Calculated properties

Within PET-MAD, on structures that it relaxed and DFT didn't, a (001)-oriented surface of barium zirconium nitride BaZrN₂ [P4/nmm, tetragonal] (remark: on (001), O next to Ba, H to N) is found to have an energy of H2O's fragments side by side by a learned potential, which relaxed the structures of -1.97 eV.